DFT results

crystal; space group; functional; result
CaNbP; P4/nmm; OFR2; conventional cell volume (Z = 2) 118.5 Å³
SrMgZn₂Ge₂; P3̄m1; r²SCAN; conventional cell volume (6 atoms) 124.7 Å³
Au₂Ga₂SeTe₃; Fmm2; GGA-PBE; "conventional cell volume 1390 Å³; number of formula units Z 4"
LaLuS₂; P4/mmm; r²SCAN+rVV10; "conventional cell volume (Z = 1) 89.50 Å³; volume per atom 22.38 Å³"